crystal  symmetry  theory  minimum spin-conserving direct band gap (HSE06+G0W0) [eV]  spin splitting of the conduction band edge (HSE06+G0W0) [eV]  bandgap from single-shot GW on top of HSE06 [eV]  exchange splitting of the valence band maximum from G0W0 on top of HSE06 [eV]
Cu₃SiO₄  I4̄2m  G0W0@HSE06  1.48  0.00  1.44  0.00